First-principles data

According to r²SCAN, CaIr2GaSi (P4/nmm) has a bulk modulus of 157 GPa. At the r²SCAN level, WIr2Pt (Ama2) shows a shear modulus of 149 GPa, a Young's modulus of 392 GPa, a Poisson ratio of 0.31, a density of 21.5 g/cm³, a hydrostatic bulk modulus of 352 GPa and a universal anisotropy index of 0.22.